Ti2SiO6 (Cc) | HSE (remark: doubtful: it includes the strain energy of another functional's geometry) | mixing enthalpy with respect to C2/c SiO2 and C2/c TiO2: 5.587 meV per atom